r²SCAN predicts that SrZn4Ga2 [Cmmm] has a mean atoms-in-molecules (AIM) charge on Sr of 1.34 e, a mean atoms-in-molecules (AIM) charge on Zn of -0.09 e and a mean atoms-in-molecules (AIM) charge on Ga of -0.48 e.